Calculations on Ni8Zn3Hg3Ge2 (Amm2) with LAK yield a volume of the unit cell (32 atoms) of 453.1 Å³ and a volume per atom of 14.16 Å³.
Calculations on tin tungstate (Pna21) with r²SCAN yield a cell volume V (24 atoms) of 331.0 Å³ and a volume per atom of 13.79 Å³.
With r²SCAN, we obtain for Ti2BN (Cmcm) a conventional cell volume (16 atoms) of 161.5 Å³.
Calculations on ZnPb3Se2Te2 (Cmmm) with GFN1-xTB (tight binding) yield a cell volume (16 atoms) of 433.4 Å³.
Calculations on TiWMoCo5 (Amm2) with PET-OMat-S (machine-learned potential) yield a volume of the conventional unit cell (Z = 2) of 197.1 Å³.
With PET-OMat-S (machine-learned potential), we obtain for YTlPbI6 (P312) a unit cell volume of 437.3 Å³ and a number of atoms in the cell of 9.
Calculations on LaPd4Al (Cmmm) with r²SCAN yield a unit cell volume (Z = 2) of 218.0 Å³.
With GGA-PBEsol, we obtain for Ta10VMo (C2/m) a conventional cell volume of 409.6 Å³ and a number of formula units Z of 2.
With r2SCANh, we obtain for B20 RuGe (P213) a unit cell volume (Z = 4) of 113.0 Å³.
With HSE, we obtain for Mo3Ag (P2/m) a unit cell volume (Z = 1) of 63.65 Å³ and a volume per atom of 15.91 Å³.
Calculations on Li3As4O12 (C2/m) with r2SCAN+rVV10 yield a unit cell volume of 367.8 Å³ and a number of formula units Z of 2.
Calculations on Ti2CrRuN4 (P3m1) with SevenNet-0 (machine-learned potential) yield a cell volume V (Z = 1) of 77.81 Å³.
With r²SCAN, we obtain for hexagonal nickel(II) sulfide a volume of the unit cell of 52.66 Å³ and a number of formula units Z of 2.
With r²SCAN, we obtain for Cs4NaInSn3 (Cc) a unit cell volume of 1687 Å³ and a number of formula units Z of 4.
Calculations on IrSbS (Pca21) with PET-OMat-S+D3(BJ) (machine-learned potential) yield a volume of the unit cell (Z = 4) of 220.0 Å³.
Calculations on CaScIrPt (Amm2) with TM yield a unit-cell volume (Z = 2) of 152.3 Å³ and a volume per atom of 19.04 Å³.
Calculations on Sc3Ti3FeBiSb (P-6) with GGA-PBEsol yield a volume of the unit cell (9 atoms) of 176.9 Å³.
Calculations on VMnFeCo (F-43m) with GGA-PBEsol (remark: doubtful) yield a unit-cell volume of 180.5 Å³ and a number of formula units Z of 4.
Calculations on HfNb2C2 (C2/m) with mBEEF yield a cell volume of 136.1 Å³ and a number of formula units Z of 2.
Calculations on HfSnSe4 (P2/m) with DFT-LDA yield a volume of the unit cell (Z = 1) of 145.8 Å³ and a volume per atom of 24.29 Å³.
With r²SCAN, we obtain for Na3Li2I5 (Imm2) a volume of the conventional unit cell of 682.0 Å³ and a number of formula units Z of 2.
With r²SCAN, we obtain for Y2Fe2Ga2C (C2/m) a cell volume V of 235.8 Å³, a number of atoms in the cell of 14 and a volume per atom of 16.84 Å³.
Calculations on MgLaNi2Ga2 (P-3m1) with GGA-PBEsol yield a volume of the unit cell of 105.3 Å³, a number of atoms in the cell of 6 and a volume per atom of 17.56 Å³.
Calculations on KTaO3 (Pm-3m) with DFT-LDA yield a conventional cell volume of 62.20 Å³ and a number of atoms in the cell of 5.